Crystal & Space group & Method & Result \\
\hline
hexagonal BaLaPd$_{4}$In$_{2}$ & P$\bar{6}$m2 & DFT (r2SCAN) & shortest Pd–In bond length 2.74 angstrom; shortest La–Pd bond length 2.92 angstrom; shortest Ba–Pd bond length 3.41 angstrom \\
tetragonal NaSr$_{2}$YF$_{8}$ & I$\bar{4}$m2 & DFT (r2SCAN) & shortest Y–F bond length 2.30 angstrom; shortest Na–F bond length 2.47 angstrom; shortest Sr–F bond length 2.48 angstrom \\
triclinic C$_{13}$H$_{15}$N$_{5}$O$_{2}$S & P$\bar{1}$ & r2SCAN+rVV10 & shortest H–N bond length 1.02 angstrom; shortest C–H bond length 1.08 angstrom; shortest C–O bond length 1.22 angstrom; shortest C–N bond length 1.32 angstrom; minimum C–C interatomic distance 1.39 angstrom; shortest C–S bond length 1.67 angstrom \\
orthorhombic SrPdAl & Pbcm & DFT (r2SCAN) & shortest Pd–Al bond length 2.59 angstrom; shortest Sr–Pd bond length 3.08 angstrom \\
tetragonal CaRh$_{2}$Sb$_{2}$ & P4/nmm & DFT (r2SCAN) & shortest Rh–Sb bond length 2.58 angstrom; shortest Ca–Sb bond length 3.40 angstrom \\
NbMnGe & I4/mmm & DFT (r2SCAN) & shortest Mn–Ge bond length 2.52 angstrom; shortest Nb–Ge bond length 2.65 angstrom \\
orthorhombic Ag$_{2}$HgGeSe$_{2}$S$_{2}$ & Fmm2 & r2SCAN+rVV10 & shortest Ge–S bond length 2.24 angstrom; shortest Ge–Se bond length 2.37 angstrom; shortest Ag–S bond length 2.50 angstrom; shortest Hg–S bond length 2.63 angstrom \\
CuMgF5 & C2/c & DFT (r2SCAN) & shortest Cu–F bond length 1.85 angstrom; shortest Mg–F bond length 1.91 angstrom \\
orthorhombic Rb$_{2}$Te$_{2}$ & Pbam & r2SCAN+rVV10 & minimum Te–Te interatomic distance 2.83 angstrom; minimum Rb–Rb interatomic distance 3.54 angstrom \\
Na2AgSbI6 & R3 & r2SCAN+rVV10 & shortest Ag–I bond length 2.98 angstrom; shortest Sb–I bond length 3.02 angstrom; shortest Na–I bond length 3.12 angstrom \\
CsMgPS4 & P21/m & r2SCAN+rVV10 & shortest P–S bond length 2.02 angstrom; shortest Mg–S bond length 2.53 angstrom; shortest Cs–S bond length 3.33 angstrom \\
MnAu7 & Fm-3m & DFT (r2SCAN) & minimum Au–Au interatomic distance 2.91 angstrom; shortest Mn–Au bond length 2.91 angstrom \\
orthorhombic LaGa$_{2}$Al & Ama2 & DFT (r2SCAN) & shortest Ga–Al bond length 2.71 angstrom; shortest La–Ga bond length 3.19 angstrom \\
CaAg2Ge & Cmc21 & DFT (r2SCAN) & shortest Ag–Ge bond length 2.66 angstrom; shortest Ca–Ag bond length 3.04 angstrom \\
rhombohedral Tl$_{3}$AsSe$_{3}$ & R3m & r2SCAN+rVV10 & shortest As–Se bond length 2.40 angstrom; shortest Tl–Se bond length 3.15 angstrom \\
orthorhombic Y$_{2}$RhPd & Pmc2$_{1}$ & DFT (r2SCAN) & shortest Y–Rh bond length 2.81 angstrom; shortest Rh–Pd bond length 2.87 angstrom \\